With r²SCAN, we obtain for La2RuGe2 [C2/m] a states at the Fermi level per eV per atom of its element (La 5d) of 0.73, a states at the Fermi level per eV per atom of its element (La 4f) of 0.071, a states at the Fermi level per eV per atom of its element (Ru 4d) of 0.66, a states at the Fermi level per eV per atom of its element (Ge 4s) of 0.026 and a states at the Fermi level per eV per atom of its element (Ge 4p) of 0.26.
With r²SCAN, we obtain for MnP-type PtGe [Pnma, #62] a states at the Fermi level per eV per atom of its element (Pt 5d) of 0.20, a states at the Fermi level per eV per atom of its element (Ge 4s) of 0.079 and a states at the Fermi level per eV per atom of its element (Ge 4p) of 0.16.